Within r²SCAN, fluorite-type AuGa2 is found to have a unit cell volume of 227.2 Å³, a number of formula units Z of 4 and a volume per atom of 18.93 Å³. cubic Pt3Sn7 (space group Im-3m) was studied in PBEsol, where its unit cell volume (40 atoms) equals 891.1 Å³. monoclinic KBaYSi2O7 (space group P2_1/c) was studied in r²SCAN, where its unit cell volume equals 710.4 Å³ and its number of formula units Z equals 4. Within r²SCAN, tetragonal BaF2 (barium difluoride) (space group P4/nmm) is found to have a unit cell volume of 108.5 Å³ and a number of atoms in the cell of 6. Within PBEsol, HfZrO4 (space group P-4m2) is found to have a unit cell volume (6 atoms) of 65.66 Å³ and a volume per atom of 10.94 Å³. hexagonal Cs3GaTe3 (space group P-62m) was studied in r²SCAN, where its unit cell volume equals 350.1 Å³ and its number of atoms in the cell equals 7. Within HSE06, orthorhombic Ho2SeS2 (space group Immm) is found to have a unit cell volume of 271.5 Å³ and a number of formula units Z of 2. AuHg2InS4 (space group Pmn21) was studied in PBEsol, where its unit cell volume (Z = 2) equals 391.6 Å³ and its volume per atom equals 24.47 Å³. tetragonal Sr2PtH4 (space group I4/mmm) was studied in LDA, where its unit cell volume equals 190.1 Å³ and its number of atoms in the cell equals 14. tetragonal SiGeC2 (space group P-4m2) was studied in SCAN+rVV10, where its unit cell volume equals 44.17 Å³ and its number of formula units Z equals 1. Within r²SCAN, tetragonal HfNbN2 (space group I4_1/amd) is found to have a unit cell volume (16 atoms) of 178.9 Å³. rhombohedral CoAgCu3 (space group R3m) was studied in HSE06, where its unit cell volume (hexagonal axes, 15 atoms) equals 202.7 Å³. Within r²SCAN, Ag2Cd3 (space group C2/m) is found to have a unit cell volume of 191.4 Å³ and a number of atoms in the cell of 10. Within GFN1-xTB (tight binding), zinc-blende SiSn is found to have a unit cell volume of 219.7 Å³, a number of formula units Z of 4 and a volume per atom of 27.46 Å³. trigonal ordered HgTe0.2Se0.8 (space group P3m1) was studied in r2SCAN+rVV10, where its unit cell volume (20 atoms) equals 602.8 Å³. Within MACE-MPA-0 (machine-learned potential), AgTlSe2 (space group I-4m2) is found to have a unit cell volume (8 atoms) of 207.1 Å³. InGaNSb (space group Pmn21) was studied in HISS, where its unit cell volume equals 165.2 Å³, its number of atoms in the cell equals 8 and its volume per atom equals 20.65 Å³. tetragonal Cd4SnSe5 (space group I4/mmm) was studied in BEEF-vdW, where its unit cell volume equals 503.0 Å³ and its number of formula units Z equals 2. Within PBEsol, hexagonal LiO (dilithium peroxide) (space group P-62m) is found to have a unit cell volume (12 atoms) of 96.64 Å³. triclinic GdVSb17As5S36 (space group P1) was studied in r2SCAN+rVV10, where its unit cell volume equals 1435 Å³ and its number of formula units Z equals 1. rhombohedral La4Ti3O12 (space group R-3) was studied in CHGNet 0.3.0+D3(BJ) (machine-learned potential), where its unit cell volume (hexagonal axes) equals 696.1 Å³ and its number of atoms in the cell equals 57. Within PBEsol, tetragonal Cr3SiP (space group P-42_1m) is found to have a unit cell volume (Z = 2) of 131.2 Å³ and a volume per atom of 13.12 Å³. rhombohedral In2LuAlS6 (space group R3) was studied in r2SCAN+SOC, where its unit cell volume (hexagonal axes, 30 atoms) equals 638.3 Å³ and its volume per atom equals 21.28 Å³. Within PET-MAD-S 1.6 (machine-learned potential), triclinic ordered Sc0.25In0.25Ga0.5N (space group P1) is found to have a unit cell volume of 209.9 Å³ and a number of atoms in the cell of 16. Within PET-OMat-S (machine-learned potential), hexagonal Sc6Zr2Ag (space group P-62m) is found to have a unit cell volume (Z = 1) of 209.5 Å³ and a volume per atom of 23.28 Å³. Within HSE06, monoclinic Cu4VO4 (space group P2_1/m) is found to have a unit cell volume of 201.4 Å³, a number of atoms in the cell of 18 and a volume per atom of 11.19 Å³. Within r²SCAN, orthorhombic SrRhPt (space group Imma) is found to have a unit cell volume (12 atoms) of 232.1 Å³. Ti9N7 (space group C2/m) was studied in r²SCAN, where its unit cell volume equals 339.5 Å³ and its number of formula units Z equals 2. Within r2SCAN+D3(BJ), Nb4C2SeSTe2 (space group Cm) is found to have a unit cell volume of 359.3 Å³, a number of formula units Z of 2 and a volume per atom of 17.97 Å³. orthorhombic Ge2CO6 (space group C222) was studied in AM05, where its unit cell volume equals 237.0 Å³, its number of formula units Z equals 2 and its volume per atom equals 13.17 Å³. CsGeN (space group P4/nmm) was studied in PBEsol, where its unit cell volume (Z = 2) equals 186.7 Å³ and its volume per atom equals 31.12 Å³. cubic La4O (space group Pm-3m) was studied in PBEsol, where its unit cell volume equals 132.6 Å³ and its number of atoms in the cell equals 5.